Calculated properties

| Compound | Space group | Functional | Remark | Result |
|---|---|---|---|---|
| PtCo2Pd | P3m1 | DFT (LDA) | - | volume of the unit cell 50.22 Å³; number of formula units Z 1 |
| Hf3NiO | Cmcm | DFT-PBEsol | - | conventional cell volume 302.4 Å³; number of formula units Z 4 |
| SrFeRuO6 | P-31m | DFT-PBEsol | - | unit cell volume (Z = 2) 232.5 Å³ |
| zincblende SiGe | - | GFN1-xTB (tight binding) | - | unit-cell volume 185.1 Å³; number of formula units Z 4 |
| HfSnSe4 | I41/a | DFT-PBE | - | volume of the unit cell (24 atoms) 606.9 Å³ |
| Ba3La3Rh11 | P3m1 | DFT-PBE | - | conventional cell volume (Z = 1) 360.1 Å³; volume per atom 21.18 Å³ |
| NbRhAg2 | P4/mmm | DFT-PBEsol | - | volume of the unit cell 64.19 Å³; number of formula units Z 1 |
| GaBiTe | Pnma | PET-OMat-S (machine-learned potential) | doubtful: it relaxed to a cell whose proportions differ from the given one's by over 8% | cell volume V 400.6 Å³; number of formula units Z 4 |